DFT results

When Mg<sub>2</sub>CdSeTe<sub>2</sub> (P3m1) is calculated with r²SCAN, the unit cell volume (6 atoms) is 189.6 Å³.
We ran r2SCAN+rVV10 on Na2La7 (P-3m1) and found that its unit cell volume is 339.9 Å³, its number of formula units Z is 1 and its volume per atom is 37.77 Å³.
When B2 AgSc (Pm-3m) is calculated with vdW-DF3-opt2, the volume of the conventional unit cell (2 atoms) is 39.26 Å³ and the volume per atom is 19.63 Å³.
We ran r²SCAN on Mo4W (P-1) and found that its unit cell volume is 78.42 Å³ and its number of formula units Z is 1.
We ran r2SCAN+rVV10+SOC on NiPtCu8 (P4/m) and found that its unit cell volume is 116.2 Å³ and its number of atoms in the cell is 10.
We ran r²SCAN on SiGeC2 (Cm) and found that its unit cell volume is 532.9 Å³ and its number of formula units Z is 12.
When Pb<sub>2</sub>TlSbO<sub>6</sub> (C2/c) is calculated with r²SCAN, the unit-cell volume is 574.0 Å³ and the number of formula units Z is 4.
We ran r²SCAN on AlGaCo<sub>2</sub> (Fm-3m) and found that its volume of the conventional unit cell is 184.3 Å³ and its number of formula units Z is 4.
We ran PET-OMAD-S (machine-learned potential) on Al<sub>3</sub>Ir (P-6m2) and found that its cell volume (4 atoms) is 61.03 Å³.
We ran r²SCAN on TlCdLa (P6<sub>3</sub>/mmc) and found that its conventional cell volume (Z = 2) is 169.9 Å³.
We ran r²SCAN on Pr<sub>6</sub>N<sub>5</sub> (C2/m) and found that its unit cell volume (22 atoms) is 429.4 Å³.
We ran GGA-PBEsol on SnPt<sub>2</sub>SrSi (P4/nmm) and found that its unit cell volume (10 atoms) is 201.1 Å³.
When Mg2Hg3S5 (I-4m2) is calculated with r²SCAN, the volume of the unit cell is 492.5 Å³, the number of formula units Z is 2 and the volume per atom is 24.63 Å³.
We ran PET-OMAD-S (machine-learned potential) on In<sub>2</sub>Sn (Fm-3m) and found that its cell volume (12 atoms) is 359.1 Å³.
When GaAu<sub>2</sub>BS<sub>4</sub> (I-4) is calculated with HSE, the unit cell volume (16 atoms) is 296.2 Å³.
When Mg3Zn8SnTe12 (P1) is calculated with HSEsol, the unit cell volume (24 atoms) is 724.1 Å³.